First-principles data

| Compound | Symmetry | System | Theory | Remark | Result |
|---|---|---|---|---|---|
| Mg3VNi2 | Fd-3m, cubic | - | DFT-r2SCAN | - | closest V–Ni contact distance 2.44 Å; closest Mg–Ni contact distance 2.78 Å |
| CdZnS2 | P-4m2, tetragonal | Cd on the Zn site (CdZn), in the growth environment that most promotes this defect | r2SCAN with HSE06 band edges | - | defect formation energy at mid-gap 0.01 eV |
| Co2Rh4Ir3 | C2/m, monoclinic | - | DFT-r2SCAN | - | mean Bader charge on cobalt atoms 0.50 e; mean Bader charge on rhodium atoms -0.04 e; mean Bader charge on iridium atoms -0.28 e |
| Li2PmSmSe4 | P2/m, monoclinic | - | DFT-r2SCAN | - | m*_DOS (electrons) 0.98 m₀; CB effective density of states at 300 K 2.4e+19 cm^-3; energy separation to the next conduction band 0.01 eV; effective mass of holes 0.75 m₀; DOS effective mass m*_DOS (holes) 1.6 m₀; VB effective density of states at 300 K 5e+19 cm^-3 |
| Nb6MoSn | Pm-3, cubic | - | DFT-r2SCAN | - | absorptive part of the interband relative permittivity at 3 eV 18; absorptive part of the interband relative permittivity at 5 eV 10 |
| NbMo3Se5Te3 | P3m1 | - | HSE06+D3(BJ) | - | computed bandgap 0.00 eV |
| CaMg6NiO8 | P4/mmm, tetragonal | - | r2SCAN+U shifted to the HSE06 gap | - | RI (long-wavelength limit) 1.77; high-frequency dielectric constant 3.14; refractive index at 589 nm 1.79; zero-frequency electronic birefringence Δn(0) 0.028; optical birefringence at 589 nm 0.033; Abbe number 47 |
| PtCu2Al | F-43m, cubic | - | PET-OMat-S (machine-learned potential) | - | elastic stiffness constant C11 158.4 GPa; elastic stiffness constant C12 163.1 GPa; elastic stiffness constant C44 82.17 GPa |
| Mg14ZnSi | Amm2, orthorhombic | - | DFT-r2SCAN | - | principal EFG component V_zz at the Zn site 2.41 ×10²¹ V/m²; asymmetry parameter η of the Zn EFG tensor 0.50; magnitude of C_Q(Zn) 7.10 MHz; highest NQR transition frequency for Zn 2.04 MHz; principal EFG component V_zz at the Si site 0.78 ×10²¹ V/m²; asymmetry parameter η of the Si EFG tensor 0.16 |
| CuCd2InS4 | I-42m, tetragonal | - | r2SCAN+SOC | The undoped crystal's own electrons and holes change the coefficient by 10 μV/K or more up to 10¹⁸ per cm³ at 600 K and up to 10¹⁹ at 900 K, and the second set's often at heavier doping and lower temperature too. Those values, of which some even have their sign reversed, hang on the gap, and on giving electrons and holes the same relaxation time. r2SCAN usually makes a gap too narrow. HSE06 gives these bands a gap of 1.47 eV | intrinsic S at 600 K -401 uV/K; intrinsic S at 900 K -267 uV/K |
| LaPd4Bi | F-43m, cubic | - | DFT-r2SCAN | - | principal EFG component V_zz at the La site 0.00 ×10²¹ V/m²; principal EFG component V_zz at the Pd site -10.9 ×10²¹ V/m²; asymmetry parameter η of the Pd EFG tensor 0.00; magnitude of C_Q(Pd) 174 MHz; highest NQR transition frequency for Pd 52.2 MHz; principal EFG component V_zz at the Bi site 0.00 ×10²¹ V/m² |
| Pd2AgSi4 | R-3m, rhombohedral | - | DFT-r2SCAN | - | principal EFG component V_zz at the Pd site 3.39 ×10²¹ V/m²; asymmetry parameter η of the Pd EFG tensor 0.00; magnitude of C_Q(Pd) 54.2 MHz; highest NQR transition frequency for Pd 16.2 MHz; principal EFG component V_zz at the Ag site -9.16 ×10²¹ V/m²; asymmetry parameter η of the Ag EFG tensor 0.00 |
| La2ZnPtO6 | P2_1/c, monoclinic | hole carriers | HSE06+SOC | - | Seebeck coefficient at 600 K and a carrier concentration of 1e+18 cm⁻³ 688 uV/K; Seebeck coefficient at 600 K and a carrier concentration of 1e+19 cm⁻³ 489 uV/K; Seebeck coefficient at 600 K and a carrier concentration of 1e+20 cm⁻³ 294 uV/K; Seebeck coefficient at 600 K and a carrier concentration of 1e+21 cm⁻³ 119 uV/K |
| NbMn(211) surface | Pm-3m, cubic | treated as non-magnetic | DFT-r2SCAN | - | work function 3.66 eV |
| Ba2YWO6 | P4_2/m, tetragonal | - | r2SCAN+U | - | modulus of rigidity 67.9 GPa; elastic modulus 176 GPa; Poisson coefficient 0.30; density 7.15 g/cm3; bulk modulus −V(∂P/∂V) 144 GPa; universal anisotropy index (5G_V/G_R + K_V/K_R − 6) 0.55 |
| CsTi(C2O4)2·5H2O | P2_1/m, monoclinic | - | r2SCAN+U+rVV10 and HSE06 | - | total (electronic + ionic) dielectric constant 5.4 |
| ScTaAg | P4/nmm, tetragonal | - | DFT-r2SCAN | - | R(450 nm) 51 %; R(550 nm) 52 %; R(633 nm) 52 %; R(650 nm) 53 % |
| Ti5MnRh6 | P2/m, monoclinic | neutral missing Rh atom (VRh) (12-fold site), 24-atom host supercell | DFT (LDA) | - | DOS within ~0.4 eV of E_F 0.984 states/eV per atom; spin polarization near the Fermi level -10.06 %; total spin magnetic moment of the cell 7.489 μ_B; largest atomic spin magnetic moment 3.472 μ_B |
| Ba3Ga3N5 | P-1, triclinic | - | r2SCAN shifted to the HSE06 gap | - | computed absorption threshold measured from the band-gap energy 0.31 eV; direct absorption edge (α = 10 μm⁻¹) 3.42 eV; direct absorption coefficient at 589 nm 0.00 per μm; limiting efficiency of a 0.5-micrometre-thick solar cell based on the direct absorption spectrum 10.0 % |
| half-Heusler YAuSn | - | - | DFT-r2SCAN | - | maximum thickness-shear electromechanical coupling coefficient k² 1.7 %; maximum clamped-film piezoelectric constant e_31,f 0.42 C/m2; highest piezoelectric harvester figure of merit 0.96 GPa |
| NbW2Se6 | Cm | - | rVV10 | - | heat of formation -0.57 eV/atom |
| Hf4Si3Ge | Pm, monoclinic | constrained to the Pt4Si3Ge lattice | DFT-r2SCAN | - | DOS within ~0.2 eV of E_F 0.254 states/eV per atom |
| monolayer MoSSe (S side down) on As(0001) | - | - | r2SCAN+rVV10 | - | unrelaxed W_sep 0.278 J/m^2; monolayer–substrate separation 3.32 Å; WF of the contact 4.36 eV; sheet-induced vacuum level shift -0.461 eV |
| Mg4CdTe5 | I-4, tetragonal | - | r2SCAN+rVV10 | - | computed bandgap 2.67 eV |